DFT results

Calculations on the (001) surface of FeCu8 in I4/mmm (7.1 Å film) with DFT-r2SCAN (remark: not the ground state) yield a magnetic moment of 0.4 μB per atom. Calculations on LiCoN in Pnma with DFT-r2SCAN yield a magnetic moment of 0.0 μB per atom. With DFT-r2SCAN, we obtain for D019 trititanium aluminide a magnetic moment of 0.0 μB per atom. In the lab, CoPd3 (phase not stated) shows a saturation moment per atom of 0.84 μB. With DFT-PBEsol, we obtain for CoPd3 in R-3m a magnetic moment of 0.7 μB per atom. Calculations on MgHf3Mo in Pm-3m with DFT-r2SCAN yield a magnetic moment of 0.1 μB per atom. Calculations on Hf2Sb in Pnnm with DFT-r2SCAN yield a magnetic moment of 0.0 μB per atom. As measured, BiFeO3 (perovskite) has a saturation moment per atom of 0.01 μB (in a saturating field, 5 K, weak ferromagnetism of canted antiferromagnet, epitaxial film, SQUID magnetometry). With DFT-HSE06, we obtain for T-phase bismuth iron oxide a magnetic moment of 0.0 μB per atom. With DFT-r2SCAN, we obtain for YSc2MgN in P4/mmm a magnetic moment of 0.1 μB per atom. With DFT-r2SCAN, we obtain for K3IrO5 in P3121 a magnetic moment of 0.0 μB per atom. Calculations on Mn2MoO6 in P-1 with r2SCAN+U yield a magnetic moment of 0.2 μB per atom. With DFT-HSE06, we obtain for tetragonal MnRh2Sb a magnetic moment of 1.2 μB per atom. With r2SCAN+U, we obtain for ScMoO4 in Pbcn a magnetic moment of 0.0 μB per atom.